Simulation summary

r²SCAN gives rhombohedral Zr5In2C3 [R-3m] an average Bader charge of Zr of 1.69 e, an average Bader charge of In of -0.96 e and an average Bader charge of C of -2.17 e.